{"compound": "rhombohedral InAl3Sb2As2", "space_group": "R3m, rhombohedral", "method": "vdW-DF2", "volume of the conventional unit cell (hexagonal axes) [Å³]": 735.1, "number of formula units Z": 3}